- (001)-oriented Ca6(BrO)2(O2)5 surface (P-1): r2SCAN+rVV10 VBM depth below vacuum (semi-local functional) 5.52 eV, surface electron affinity at the semilocal level 3.45 eV